Simulation summary

KCrGeS₃ (P2₁/m)
functional: r²SCAN
energy above hull: 41 meV/atom
cohesive energy: 3.81 eV/atom
density: 3.15 g/cm³

HfIr₃/3C-SiC(100)
functional: r²SCAN
interface energy: 1.83 J/m²

SrMgNi₄ (F4̄3m)
functional: r2SCAN+SOC
orbital moments (spins along a, Ni): 0.039 μB

wurtzite BeO (P6₃mc), beryllium interstitial
functional: r2SCAN with HSE06 band edges
remark: further charges may be stable
zero phonon line (hole capture at charge +1): 6.43 eV
relaxation energy (hole capture at charge +1): 2.24 eV
mean phonon energy (hole capture at charge +1): 103 meV
lower bound on the Huang Rhys factor (hole capture at charge +1): 21.7
classical barrier to nonradiative capture (hole capture at charge +1): 1.96 eV
emission peak if radiative (hole capture at charge +1): 4.19 eV

Tl₂Ca₃Cl₈ (C2/m)
functional: r2SCAN+rVV10 shifted to the HSE06 gap
refractive index at 589 nm (at 7° from c): 1.76
refractive index at 589 nm (along b): 1.76
refractive index at 589 nm (nearly perpendicular to the bc plane): 1.78

2H β-GaSe
functional: r2SCAN+SOC
undoped conductivity over relaxation time (900 K): 0.0010 ×10¹⁸ per Ω m s

ε-TaN (P6̄2m)
functional: r²SCAN
net magnetic moment: 0.00 μB per atom

MnFeS₂ (P4̄m2)
functional: HSE06
calculated band gap: 2.35 eV

Sc₂RuIr (Fm3̄m)
functional: r²SCAN
shear modulus: 78.7 GPa
Young's modulus: 204 GPa
Poisson ratio: 0.30
density: 9.71 g/cm³
hydrostatic bulk modulus: 168 GPa
universal anisotropy index: 0.10

LaWO4Cl (Pnma)
functional: r²SCAN
mean Bader charge (La): 2.28 e
mean Bader charge (W): 3.05 e
mean Bader charge (O): -1.14 e
mean Bader charge (Cl): -0.76 e

SrY₂Si₃O₁₀ (P1̄)
functional: r²SCAN
mean phonon frequency (Sr): 137 cm-1
mean phonon frequency (Y): 186 cm-1
mean phonon frequency (Si): 592 cm-1
mean phonon frequency (O): 487 cm-1

NaBiMnF₆ (P3̄1c)
functional: r2SCAN+U
field gradient Vzz (Na): 0.31 ×10²¹ V/m²
field gradient's asymmetry (Na): 0.00
quadrupole coupling size (Na): 0.787 MHz
highest NQR line (Na): 0.393 MHz
field gradient Vzz (Bi): -0.80 ×10²¹ V/m²
field gradient's asymmetry (Bi): 0.14

Ca3ScRh8 (R3m)
functional: r²SCAN
elastic constant (C11): 228 GPa
elastic constant (C12): 109 GPa
elastic constant (C13): 106 GPa
elastic constant (C33): 240 GPa
elastic constant (C44): 49.5 GPa
elastic constant (C14): -12.9 GPa

FePd₁₂In₃ (P4/mmm)
functional: r²SCAN
elastic constant (C11): 198 GPa
elastic constant (C12): 148 GPa
elastic constant (C13): 151 GPa
elastic constant (C33): 192 GPa
elastic constant (C44): 71.2 GPa
elastic constant (C66): 71.6 GPa

B₂AsBi (R3m)
functional: BEEF-vdW
formation energy: 0.55 eV per atom

SrSnSi₃O₉ (P6̄c2), vacant silicon site, growth conditions giving the lowest defect formation energy
functional: r2SCAN with HSE06 band edges
formation energy with Fermi level at valence band top (charge -4): 21.38 eV

CaMnOS (Cmc2₁)
functional: r²SCAN
quadrupole coupling size (Mn): 55.7 MHz
highest NQR line (Mn): 16.0 MHz
field gradient Vzz (O): 2.39 ×10²¹ V/m²
field gradient's asymmetry (O): 0.69
quadrupole coupling size (O): 1.48 MHz
highest NQR line (O): 0.411 MHz

K₂TcN₃ (Cmcm)
functional: r²SCAN
volume: 20.0 Å³ per atom

Ba₂UN₃ (Cmme)
functional: r²SCAN
mean Bader charge (Ba): 1.38 e
mean Bader charge (U): 1.89 e
mean Bader charge (N): -1.55 e

Zr₂VN₂ (C2/m)
functional: r²SCAN
field gradient Vzz (V): -6.58 ×10²¹ V/m²
field gradient's asymmetry (V): 0.47
quadrupole coupling size (V): 8.27 MHz
highest NQR line (V): 1.73 MHz

MgNi₆Sn (P6̄m2)
functional: r²SCAN
mean Bader charge (Mg): 1.59 e
mean Bader charge (Ni): -0.35 e
mean Bader charge (Sn): 0.51 e

RbLaSe₂ (R3̄m)
functional: r2SCAN+rVV10
formation energy: -2.09 eV per atom

In₂PbC (P6₃/mmc)
functional: HISS
density of states within about 0.2 eV of the Fermi level: 0.202 states/eV per atom
shear modulus (Hill average): 33.41 GPa
Young's modulus (Hill average): 86.63 GPa
elastic constant C11: 149.1 GPa
elastic constant C12: 70.30 GPa
elastic constant C13: 28.61 GPa

BaIn₂P₂ (P2₁/m)
functional: r2SCAN+SOC
remark: The undoped crystal's own electrons and holes change the coefficient by 10 μV/K or more up to 10¹⁹ per cm³ at 900 K, and the second set's often at heavier doping and lower temperature too. Those values hang on the gap, and on giving electrons and holes the same relaxation time. r2SCAN usually makes a gap too narrow. HSE06 gives these bands a gap of 0.96 eV
undoped conductivity over relaxation time (600 K): 0.0056 ×10¹⁸ per Ω m s
undoped conductivity over relaxation time (900 K): 0.094 ×10¹⁸ per Ω m s